{"formula": "BaPF7", "sg": "P-1", "case": "substitutional yttrium on the barium site", "xc": "DFT-HSE06", "transition level (-1/+1) above Ev [eV]": 5.64, "transition level (-1/+1) below Ec [eV]": 3.05}
{"formula": "SrGeO3", "sg": "P-1", "case": "substitutional lithium on the strontium site, 2i site at (0.42, 0.84, 0.99)", "xc": "r2SCAN with HSE06 band edges", "remark": "further charges may be stable", "acceptor level (-1/0) above Ev [eV]": 1.58, "acceptor level (-1/0) below Ec [eV]": 3.67}
{"formula": "C", "sg": "Fd-3m", "case": "vacancy of C next to a vacancy of C", "xc": "DFT-HSE06", "double acceptor level (-2/-1) above Ev [eV]": 3.07, "double acceptor level (-2/-1) below Ec [eV]": 2.24}
{"formula": "MgGa2GeN4", "sg": "I-42m", "case": "Ga on Ge's site", "xc": "DFT-HSE06", "remark": "further charges may be stable", "acceptor level (-1/0) above Ev [eV]": 0.61, "acceptor level (-1/0) below Ec [eV]": 2.82}